IrAl₅ [I4/mcm, no. 140] by r2SCAN -> worst-axis ρ0λ 40.5 ×10⁻¹⁶ Ω m²
Y₄ZnIn₃ [P4/mmm, no. 123] by r2SCAN -> unscreened free-electron (Drude) plasma energy 3.11 eV, minimum unscreened ħω_p over polarizations 2.51 eV, energy of the lowest-lying plasmon 12.55 eV, localized surface plasmon resonance quality factor −ε1/ε2 at 633 nm 0.06, solar absorptivity of the opaque material 42 %, T_lum (film thickness 10 nm) 19 %
ScSnMoO₆ [P4₂nm, no. 102], temp. 600 K by r²SCAN+U -> lattice thermal conductivity 6.4 W m⁻¹ K⁻¹, lattice contribution to thermal conductivity in the isotopically pure limit 6.5 W m⁻¹ K⁻¹, lattice thermal conductivity at a grain size of 100 nm 4.8 W m⁻¹ K⁻¹, phononic thermal diffusivity 2.0 mm²/s, CV 3.24 MJ/(m³ K), specific-heat-weighted anharmonic phonon linewidth in percent of frequency 3.8
amorphous 65.6ZnO–25.1SnO₂–9.3In₂O₃ (mol%) by r²SCAN+rVV10 (remark: a learned potential made the glass) -> mean Z*_In 3.23 e, mean Z*_O -2.09 e, mean Z*_Sn 3.92 e, mean Z*_Zn 2.15 e
CsICl₄ [C2/c, no. 15] by r²SCAN+rVV10 -> Cs 5p electron count per atom (filled states) 6.0, mean energy of the filled cesium 5p states measured from the valence band edge -6.35 eV, I 5p electron count per atom (filled states) 4.0, Cl 3p electron count per atom (filled states) 5.4, mean energy of the filled chlorine 3p states measured from the valence band edge -1.77 eV
SrCa2Ir [Pnma] by r2SCAN -> unscreened free-electron (Drude) plasma energy 2.36 eV, minimum unscreened ħω_p over polarizations 1.86 eV, energy of the lowest-lying plasmon 7.31 eV, localized surface plasmon resonance quality factor −ε1/ε2 at 633 nm 0.22, solar absorptivity of the opaque material 48 %, T_lum (film thickness 10 nm) 36 %
γ-molybdenum monocarbide, -1% biaxial strain parallel to (0001) by r2SCAN -> lowest zone-centre optic mode frequency (negative when imaginary) 519.5 cm^-1
alpha-barium pentafluoroaluminate, (001) surface, terminated by 2 F over Ba, from the bulk band edges by r2SCAN -> CBM depth below vacuum -0.94 eV